{"formula": "GaPSc2", "sg": "No. 63", "xc": "DFT (r2SCAN)", "unit cell volume [Å³]": 311.5, "number of formula units Z": 4, "volume per atom [Å³]": 19.47}
{"formula": "C3Hf4N", "sg": "No. 221", "xc": "rev-vdW-DF2", "unit-cell volume (8 atoms) [Å³]": 97.34}
{"formula": "BaH2N2Sr", "sg": "No. 38", "xc": "DFT-PBEsol", "volume of the unit cell (12 atoms) [Å³]": 194.9}
{"formula": "BiS2Tl", "sg": "No. 160", "xc": "vdW-DF2", "unit cell volume (hexagonal axes) [Å³]": 367.1, "number of atoms in the cell": 12}